DFT results

We ran DFT-PBE on triclinic Pd4As3PBr4 (space group P1) and found that its cell volume (12 atoms) is 280.9 Å³.
We ran DFT-PBEsol on orthorhombic Rb2TeS2 (space group Cmc21) and found that its volume of the conventional unit cell (Z = 4) is 614.2 Å³.